PBEsol gives NaAg2ScCl6 (R3, #146) a cell volume V (hexagonal axes) of 696.2 Å³ and a number of formula units Z of 3. PET-OMat-S (machine-learned potential) predicts that TiNbCrN3 (P-3m1, #164) has a cell volume V of 117.8 Å³ and a number of formula units Z of 2. SCAN+rVV10 gives Mo3SnS7Te (P3m1, #156) a cell volume V (Z = 1) of 239.1 Å³. r2SCAN+rVV10 predicts that Sc2NiAs (Amm2, #38) has a cell volume V of 139.9 Å³, a number of formula units Z of 2 and a volume per atom of 17.49 Å³.